Calculated properties

formula & symmetry & system & theory & distance from Cd to its farthest first-shell neighbor [angstrom] & lattice strain Δd/d0 of the (001) planes [%] \\
\hline
Sr4CdHgAs4 & Cm & ε_biax = -1% in the (001) plane & DFT-HSE06 & 2.850 & 0.998 \\